Calculated properties

We ran r2SCAN+U on trigonal Rb3AgPu2O9 in #164 and found that its field gradient Vzz (Ag) is -0.56 ×10²¹ V/m² and its field gradient's asymmetry (Ag) is 0.00. We ran r2SCAN+U+rVV10 on monoclinic MnFeCl5 in #15 and found that its field gradient Vzz (Mn) is -4.35 ×10²¹ V/m², its field gradient's asymmetry (Mn) is 0.24, its quadrupole coupling size (Mn) is 34.7 MHz, its highest NQR line (Mn) is 10.3 MHz, its field gradient Vzz (Fe) is 1.89 ×10²¹ V/m² and its field gradient's asymmetry (Fe) is 0.58. We ran r2SCAN+U on rhombohedral MgMnGa2O6 in #146 and found that its field gradient Vzz (Mg) is 0.60 ×10²¹ V/m², its field gradient's asymmetry (Mg) is 0.00, its quadrupole coupling size (Mg) is 2.90 MHz, its highest NQR line (Mg) is 0.871 MHz, its field gradient Vzz (Mn) is 0.20 ×10²¹ V/m² and its field gradient's asymmetry (Mn) is 0.13. When Ag2ZnSiS4 in Pmn21 is calculated with r2SCAN meta-GGA, the field gradient Vzz (Ag) is 5.71 ×10²¹ V/m², the field gradient's asymmetry (Ag) is 0.67, the field gradient Vzz (Zn) is 1.53 ×10²¹ V/m², the field gradient's asymmetry (Zn) is 0.56, the quadrupole coupling size (Zn) is 4.50 MHz and the highest NQR line (Zn) is 1.28 MHz.